Computed values

We ran r2SCAN+rVV10 with HSE06 band edges on HfGeTe$_4$(010) (Cmc2$_1$)/GaN(110) (F$\bar{4}$3m) and found that its hole barrier from HfGeTe$_4$ into GaN is 1.80 eV and its electron barrier from GaN into HfGeTe$_4$ is -0.549 eV.
When copper antimonide (Cu$_4$Sb) (space group I4/m) is calculated with PBEsol, the crystallographic density D$_x$ is 9.229 g/cm3, the mean nearest-neighbour distance is 2.563 Å, the lattice constant a is 6.011 Å, the cell length c is 3.744 Å and the Sb-site bond length averaged over the 12 nearest neighbours is 2.701 Å.
When intermetallic Tb$_2$Pd$_2$Sn (space group P4/mbm) is calculated with r2SCAN, the unscreened Drude plasma frequency ħω_p is 4.21 eV, the smallest principal Drude plasma energy ħω_p is 3.57 eV, the position of the lowest plasmon resonance is 12.70 eV, the opaque-surface solar absorptance α$_{sol}$ is 43 %, the daylight transmittance of a 10 nm film is 29 % and the spectral width of the indefinite-permittivity range is 0.00 eV.
When intermetallic La$_2$Ag$_3$AuSn$_4$ (space group P$\bar{4}$m2) is calculated with r2SCAN, the ε$_2$ at 3 eV excluding the intraband (Drude) term is 13 and the ε$_2$ at 5 eV excluding the intraband (Drude) term is 6.0.
We ran r2SCAN on lanthanum tin oxide (La$_6$Sn$_3$O$_2$) (space group I4/mmm) and found that its superconducting Tc (mu* = 0.10) is 0.46 K and its superconducting Tc (mu* = 0.16) is 0.00 K.
We ran r2SCAN on MgZn3Al3 (space group P63/m) and found that its ω$_p$ is 7.60 eV, its √⟨v_F²⟩ is 10.3 ×10⁵ m/s, its bulk resistivity × electron mean free path is 9.38 ×10⁻¹⁶ Ω m², its smallest intraband plasma frequency is 7.35 eV, its maximum plasma energy ħω_p is 8.09 eV and its resistivity × MFP along the best axis is 8.29 ×10⁻¹⁶ Ω m².
When the (001) surface of Y5Al (space group P4/mmm) (ending in Y over Y and Y) is calculated with r2SCAN, the vacuum work function is 2.9 eV.
We ran r2SCAN on NaCaAsO4 (space group Cmcm) and found that its crystallographic density D$_x$ is 3.50 g/cm3, its energy relative to competing phases is 23 meV per atom and its cohesive energy E$_c$ is 4.76 eV per atom.